DFT results

Bi$_5$Cu$_4$S$_{10}$ (C2/m, #12) by r2SCAN meta-GGA -> ε$_1$ at 633 nm 16, imaginary relative permittivity (2nk) at 633 nm 6.5
TiNiCuIn (F$\bar{4}$3m, #216) by r2SCAN meta-GGA -> density of states at the Fermi level 0.46 per eV per atom